First-principles data

Formula, Space group, Functional, Elastic tensor component C11 [GPa], Elastic tensor component C12 [GPa], Elastic tensor component C13 [GPa], Elastic tensor component C33 [GPa], Elastic tensor component C44 [GPa], Elastic tensor component C66 [GPa]
tetragonal AlV2Ta, P4/mmm, r2SCAN, 285, 39.3, 110, 222, 128, 68.6